First-principles data

sodium cadmium indium sulfide NaCd$_2$InS$_4$ (space group I$\bar{4}$2m, tetragonal) / r²SCAN / cell volume V (Z = 2): 416.0 Å³
IF5 (space group Cmc21) / r²SCAN+D3(BJ) / cell volume V: 373.6 Å³ / number of formula units Z: 4 / volume per atom: 15.57 Å³
SrGeSb2O8 (space group C2/m) / r²SCAN / cell volume V: 342.6 Å³ / number of formula units Z: 2 / volume per atom: 14.27 Å³
TaRhAl2 (space group P4/mmm) / PET-MAD-S 1.6 (machine-learned potential) / cell volume V: 59.46 Å³ / number of formula units Z: 1 / volume per atom: 14.86 Å³
tin niobium oxide SnNb$_2$O$_7$ (space group Cmmm, orthorhombic) / r²SCAN+rVV10 / cell volume V: 262.2 Å³ / number of atoms in the cell: 20
chalcopyrite copper indium selenide / r²SCAN / cell volume V (Z = 4): 393.0 Å³
rubidium silver hafnium oxide Rb$_2$Ag$_2$HfO$_4$ (space group C222, orthorhombic) / MACE-MPA-0 (machine-learned potential) / cell volume V: 406.3 Å³ / number of formula units Z: 2
ZrNiCu2 (space group Cm) / GGA-PBEsol / cell volume V: 649.4 Å³ / number of atoms in the cell: 48
Ruddlesden–Popper Li$_2$SrNb$_2$O$_7$ (space group Cmcm, orthorhombic) / GGA-PBEsol / cell volume V: 558.7 Å³ / number of formula units Z: 4
BaSeS$_2$ (space group P$\bar{4}$2$_1$m, tetragonal) / r²SCAN+rVV10 / cell volume V: 203.2 Å³ / number of formula units Z: 2
hafnium tin selenide Hf$_2$SnSe$_6$ (space group P$\bar{3}$1m, trigonal) / optB88-vdW / cell volume V: 234.1 Å³ / number of formula units Z: 1
MnNi14Sn (space group P4/mmm) / MACE-MPA-0 (machine-learned potential) / cell volume V: 184.8 Å³ / number of formula units Z: 1
Ni$_2$Ge$_3$O$_8$ (space group C2/m, monoclinic) / MACE-MPA-0 (machine-learned potential) / cell volume V (Z = 2): 277.2 Å³
bismuth platinum selenide BiPtSe (space group P2$_1$3, cubic) / r²SCAN / cell volume V (12 atoms): 275.2 Å³
aluminum orthovanadate (AlVO$_4$) (space group Cmm2, orthorhombic) / r²SCAN+rVV10 / cell volume V: 112.0 Å³ / number of formula units Z: 2
Cs$_2$ThBrCl$_4$I (space group I4mm, tetragonal) / GGA-PBEsol / cell volume V: 675.0 Å³ / number of atoms in the cell: 18 / volume per atom: 37.50 Å³
Mo-Mn-Al compound MoMn$_2$Al (space group P4/mmm, tetragonal) / GGA-PBEsol / cell volume V (4 atoms): 49.89 Å³
Cu$_2$MgAsSe$_4$ (space group I$\bar{4}$2m, tetragonal) / r²SCAN / cell volume V: 375.4 Å³ / number of atoms in the cell: 16
β-TaRu / vdW-DF-cx / cell volume V (Z = 1): 31.11 Å³ / volume per atom: 15.56 Å³
GeMoCSn (space group Pmm2, orthorhombic) / PET-OMAD-S (machine-learned potential) / cell volume V: 74.72 Å³ / number of atoms in the cell: 4
Sc$_4$N$_3$H (space group R$\bar{3}$m, rhombohedral) / r²SCAN / cell volume V (hexagonal axes, Z = 3): 276.7 Å³
calcium cadmium zinc oxide CaCd$_3$Zn$_2$O$_6$ (space group P3m1, trigonal) / GGA-PBE / cell volume V: 375.2 Å³ / number of atoms in the cell: 24
mercuric sulfide (HgS) (space group I$\bar{4}$m2, tetragonal) / LDA / cell volume V: 98.75 Å³ / number of atoms in the cell: 4 / volume per atom: 24.69 Å³
Co-Pd-Cu compound CoPd$_{12}$Cu$_3$ (space group P4/mmm, tetragonal) / r²SCAN / cell volume V (Z = 1): 226.7 Å³